crystal & space group & measured & method & remark & result \\
\hline
LaPd2Sn & #62 & - & r²SCAN & - & energy above the ground-state hull 0.0 meV per atom; E_coh per atom 4.75 eV/atom; density of states at the Fermi level 0.31 per eV per atom; bare Sommerfeld coefficient 2.92 mJ/(mol K²); density ρ 8.79 g/cc; ΔH_f (incl. SOC) -0.897 eV/atom \\
La2AgSn8 & P4/mmm & - & r²SCAN & - & energy above the ground-state hull 98 meV per atom; E_coh per atom 3.67 eV/atom; density of states at the Fermi level 0.48 per eV per atom; bare Sommerfeld coefficient 12.5 mJ/(mol K²); density ρ 7.35 g/cc; ΔH_f (incl. SOC) -0.317 eV/atom \\
Ni9Ge2Si & #123 & - & r²SCAN & - & energy above the ground-state hull 0.0 meV per atom; E_coh per atom 4.83 eV/atom; density of states at the Fermi level 0.49 per eV per atom; bare Sommerfeld coefficient 13.7 mJ/(mol K²); density ρ 8.98 g/cc \\
Y2RuSi2 & P4/mbm & - & r²SCAN & - & energy above the ground-state hull 110 meV per atom; E_coh per atom 5.59 eV/atom; density of states at the Fermi level 0.45 per eV per atom; bare Sommerfeld coefficient 5.25 mJ/(mol K²); density ρ 5.82 g/cc \\
AgAu5Sn & C2/c & - & r²SCAN & - & energy above the ground-state hull 67 meV per atom; E_coh per atom 3.33 eV/atom; density of states at the Fermi level 0.25 per eV per atom; bare Sommerfeld coefficient 4.13 mJ/(mol K²); density ρ 15.21 g/cc; ΔH_f (incl. SOC) -0.001 eV/atom \\
Pt7Bi & #225 & - & r²SCAN & - & energy above the ground-state hull 70 meV per atom; E_coh per atom 5.26 eV/atom; density of states at the Fermi level 1.20 per eV per atom; bare Sommerfeld coefficient 22.56 mJ/(mol K²); density ρ 19.97 g/cc; ΔH_f (incl. SOC) 0.061 eV/atom \\
YNi2Ga5 & #71 & - & r²SCAN & - & energy above the ground-state hull 49 meV per atom; E_coh per atom 3.96 eV/atom; density of states at the Fermi level 0.28 per eV per atom; bare Sommerfeld coefficient 5.36 mJ/(mol K²); density ρ 7.22 g/cc \\
LaMg2 & P63/mmc & LaMg2 (Fd-3m): Sommerfeld coefficient = 12.69 mJ/(mol K²), density = 3.677 g/cm³ & r²SCAN & - & energy above the ground-state hull 13 meV per atom; E_coh per atom 2.59 eV/atom; density of states at the Fermi level 0.96 per eV per atom; bare Sommerfeld coefficient 6.81 mJ/(mol K²); density ρ 3.66 g/cc \\
BaPb & Cmcm & formation enthalpy = -150 kJ/mol & r²SCAN & - & energy above the ground-state hull 0.0 meV per atom; E_coh per atom 3.22 eV/atom; density of states at the Fermi level 0.28 per eV per atom; bare Sommerfeld coefficient 1.30 mJ/(mol K²); density ρ 6.85 g/cc; ΔH_f (incl. SOC) -0.825 eV/atom \\
Zr3CN2 & #164 & - & r²SCAN & - & energy above the ground-state hull 14 meV per atom; E_coh per atom 7.37 eV/atom; density of states at the Fermi level 0.30 per eV per atom; bare Sommerfeld coefficient 4.26 mJ/(mol K²); density ρ 7.00 g/cc \\
Zr3RhIrIn3 & #174 & - & r²SCAN & - & energy above the ground-state hull 0.0 meV per atom; E_coh per atom 5.32 eV/atom; density of states at the Fermi level 0.34 per eV per atom; bare Sommerfeld coefficient 6.48 mJ/(mol K²); density ρ 9.42 g/cc; ΔH_f (incl. SOC) -0.717 eV/atom \\
La6Bi5Sb & C2/m & - & r2SCAN+rVV10 & - & energy above the ground-state hull 1 meV per atom; E_coh per atom 4.75 eV/atom; density of states at the Fermi level 0.08 per eV per atom; bare Sommerfeld coefficient 2.2 mJ/(mol K²); density ρ 7.67 g/cc; ΔH_f (incl. SOC) -1.335 eV/atom \\
Gd3Ni7B2 & #194 & - & r²SCAN & - & energy above the ground-state hull 0.0 meV per atom; E_coh per atom 5.19 eV/atom; density of states at the Fermi level 0.42 per eV per atom; bare Sommerfeld coefficient 12.0 mJ/(mol K²); density ρ 9.44 g/cc \\
Nd3Rh4Ge13 & #223 & - & r²SCAN & - & energy above the ground-state hull 96 meV per atom; density of states at the Fermi level 0.28 per eV per atom; bare Sommerfeld coefficient 13.4 mJ/(mol K²); density ρ 7.96 g/cc \\
LaPd9In2 & P4/mmm & - & r²SCAN & - & energy above the ground-state hull 28 meV per atom; E_coh per atom 4.38 eV/atom; density of states at the Fermi level 0.54 per eV per atom; bare Sommerfeld coefficient 15.2 mJ/(mol K²); density ρ 10.88 g/cc \\
Ba3Cu2Ag4 & #12 & - & r²SCAN & - & energy above the ground-state hull 36 meV per atom; E_coh per atom 3.00 eV/atom; density of states at the Fermi level 0.37 per eV per atom; bare Sommerfeld coefficient 7.83 mJ/(mol K²); density ρ 6.37 g/cc \\
Tb2RuOsP2O2 & #115 & - & r²SCAN & 4f levels left out & energy above the ground-state hull 0.0 meV per atom; density of states at the Fermi level 0.22 per eV per atom; bare Sommerfeld coefficient 4.16 mJ/(mol K²); density ρ 9.29 g/cc; ΔH_f (incl. SOC) -2.169 eV/atom \\
ZrTaNb2 & #225 & - & r²SCAN & - & energy above the ground-state hull 96 meV per atom; E_coh per atom 6.53 eV/atom; density of states at the Fermi level 1.68 per eV per atom; bare Sommerfeld coefficient 15.88 mJ/(mol K²); density ρ 9.99 g/cc; ΔH_f (incl. SOC) 0.091 eV/atom \\
Sn3SeS2 & #164 & - & r2SCAN+rVV10 & - & energy above the ground-state hull 77 meV per atom; E_coh per atom 3.64 eV/atom; density of states at the Fermi level 0.015 per eV per atom; bare Sommerfeld coefficient 0.18 mJ/(mol K²); density ρ 5.53 g/cc; ΔH_f (incl. SOC) -0.419 eV/atom \\
U3Ni4Si4 & #71 & - & r²SCAN & - & energy above the ground-state hull 36 meV per atom; E_coh per atom 5.48 eV/atom; density of states at the Fermi level 0.99 per eV per atom; bare Sommerfeld coefficient 25.6 mJ/(mol K²); density ρ 9.65 g/cc; ΔH_f (incl. SOC) -0.621 eV/atom \\
Ni5Pt & #123 & - & r²SCAN & - & energy above the ground-state hull 62 meV per atom; E_coh per atom 4.82 eV/atom; density of states at the Fermi level 1.30 per eV per atom; bare Sommerfeld coefficient 18.36 mJ/(mol K²); density ρ 11.77 g/cc; ΔH_f (incl. SOC) 0.004 eV/atom \\
Cu2NiSnS4 (CNTS) & #5 & - & r²SCAN & - & energy above the ground-state hull 18 meV per atom; E_coh per atom 3.88 eV/atom; density of states at the Fermi level 0.11 per eV per atom; bare Sommerfeld coefficient 2.00 mJ/(mol K²); density ρ 4.71 g/cc; ΔH_f (incl. SOC) -0.434 eV/atom \\
L12 Fe3Ni & #221 & - & r²SCAN & - & energy above the ground-state hull 85 meV per atom; E_coh per atom 4.64 eV/atom; density of states at the Fermi level 0.97 per eV per atom; bare Sommerfeld coefficient 9.16 mJ/(mol K²); density ρ 8.06 g/cc \\
V3Mo2Cr2 & C2/m & - & r²SCAN & - & energy above the ground-state hull 76 meV per atom; E_coh per atom 4.62 eV/atom; density of states at the Fermi level 0.68 per eV per atom; bare Sommerfeld coefficient 11.27 mJ/(mol K²); density ρ 7.83 g/cc \\
Sr2Pt3Al9 & #63 & - & r²SCAN & - & energy above the ground-state hull 9 meV per atom; E_coh per atom 4.59 eV/atom; density of states at the Fermi level 0.16 per eV per atom; bare Sommerfeld coefficient 5.3 mJ/(mol K²); density ρ 6.74 g/cc; ΔH_f (incl. SOC) -0.802 eV/atom \\
SrZnAs2 & #62 & - & r²SCAN & - & energy above the ground-state hull 23 meV per atom; E_coh per atom 3.09 eV/atom; density of states at the Fermi level 0.06 per eV per atom; bare Sommerfeld coefficient 0.56 mJ/(mol K²); density ρ 5.44 g/cc \\
EuTiV2O8 & C2 & - & r²SCAN & - & energy above the ground-state hull 23 meV per atom; E_coh per atom 6.20 eV/atom; density of states at the Fermi level 0.52 per eV per atom; bare Sommerfeld coefficient 14.6 mJ/(mol K²); density ρ 4.26 g/cc \\
Sr2CeYCu2RuO10 & #107 & - & r²SCAN & - & energy above the ground-state hull 33 meV per atom; E_coh per atom 5.60 eV/atom; density of states at the Fermi level 0.04 per eV per atom; bare Sommerfeld coefficient 1.9 mJ/(mol K²); density ρ 6.28 g/cc \\
LaGa2Sb & P4/mmm & - & r²SCAN & - & energy above the ground-state hull 192 meV per atom; E_coh per atom 3.64 eV/atom; density of states at the Fermi level 0.34 per eV per atom; bare Sommerfeld coefficient 3.20 mJ/(mol K²); density ρ 6.85 g/cc; ΔH_f (incl. SOC) -0.600 eV/atom \\
ScTiCu4In2 & #123 & - & r²SCAN & - & energy above the ground-state hull 25 meV per atom; E_coh per atom 3.90 eV/atom; density of states at the Fermi level 0.28 per eV per atom; bare Sommerfeld coefficient 5.28 mJ/(mol K²); density ρ 7.74 g/cc \\
Mg6CoIn2 & #189 & - & r²SCAN & - & energy above the ground-state hull 74 meV per atom; E_coh per atom 2.22 eV/atom; density of states at the Fermi level 0.38 per eV per atom; bare Sommerfeld coefficient 8.01 mJ/(mol K²); density ρ 3.87 g/cc \\
Ca3Zn11 & #71 & - & r²SCAN & - & energy above the ground-state hull 9 meV per atom; E_coh per atom 1.87 eV/atom; density of states at the Fermi level 0.35 per eV per atom; bare Sommerfeld coefficient 11.5 mJ/(mol K²); density ρ 5.52 g/cc \\